1. Mg₂ZnMoN₄ (space group #121): r²SCAN rms thermal displacement of Mg atoms parallel to c at 298 K 0.076 Å, square root of the mean-square displacement (MSD) of Mg along an axis normal to c at 298 K 0.075 Å, rms thermal displacement of Zn atoms parallel to c at 298 K 0.086 Å, square root of the mean-square displacement (MSD) of Zn along an axis normal to c at 298 K 0.078 Å, rms thermal displacement of Mo atoms parallel to c at 298 K 0.058 Å, square root of the mean-square displacement (MSD) of Mo along an axis normal to c at 298 K 0.057 Å
2. BN (space group #216), point defect Nᵢ, growth conditions giving the lowest defect formation energy: r2SCAN with HSE06 band edges formation energy in the +1 charge state with the Fermi level at the valence band maximum 8.75 eV, formation energy in the 0 charge state with the Fermi level at the valence band maximum 9.90 eV, formation energy in the -1 charge state with the Fermi level at the valence band maximum 13.72 eV
3. AlSb (110) grown on InP (110): r2SCAN+rVV10 VBO (AlSb relative to InP) 0.75 eV
4. Y2MnScS6 (space group P21/c): r2SCAN shifted to the HSE06 gap index of refraction at 589 nm for light polarized 6° from the c-axis 2.82, refractive index at 589 nm in a direction 38° from the a axis 3.04, refractive index for 589 nm light polarised at an angle of 14° to the b-axis 3.16
5. LaMgCu₂ (space group #194), (0001) surface plane, terminated by La over Cu and, on the other side, terminated by Cu over Mg: r²SCAN average surface formation energy 0.92 J/m^2, average isotropic surface stress (positive = tensile) 1.0 N/m
6. Zn3In2Te6 (space group R3): r2SCAN+rVV10 rms thermal displacement of Zn atoms parallel to c at 298 K 0.138 Å, square root of the mean-square displacement (MSD) of Zn along an axis normal to c at 298 K 0.131 Å, rms thermal displacement of In atoms parallel to c at 298 K 0.125 Å, square root of the mean-square displacement (MSD) of In along an axis normal to c at 298 K 0.126 Å, rms thermal displacement of Te atoms parallel to c at 298 K 0.119 Å, square root of the mean-square displacement (MSD) of Te along an axis normal to c at 298 K 0.116 Å
7. RaScF₅ (space group #63): r2SCAN shifted to the HSE06 gap static refractive index n(0) 1.59, ε_inf 2.52, real refractive index (589 nm) 1.60, birefringence in the long-wavelength limit 0.035, birefringence Δn at 589 nm 0.036, Abbe number (νd) 84
8. CsRbTeF₆ (space group #143): GGA-PBEsol volume per atom 18.8 A^3/atom
9. NiIr₂ (space group #71): r²SCAN intraband plasma frequency 6.32 eV, RMS Fermi velocity 4.46 ×10⁵ m/s, electrical resistivity times electron MFP 5.92 ×10⁻¹⁶ Ω m², plasma frequency along the direction where it is lowest 5.67 eV, ħω_p (max) 6.90 eV, figure of merit ρλ along the optimal transport axis 5.21 ×10⁻¹⁶ Ω m²
10. Ba2HfO2S2 (space group I4/mmm): r²SCAN ε(0) 74.3
11. NiSeO4 (space group Cmcm): r2SCAN+U CBM effective mass 0.47 m_0
12. La2MnGaO6 (space group P21/c), at 300 K: r2SCAN+U median MFP of heat-carrying phonons 39 nm, median velocity of the phonons responsible for heat conduction 3.0 km s⁻¹, thermal-conductivity-weighted median phonon lifetime 11 ps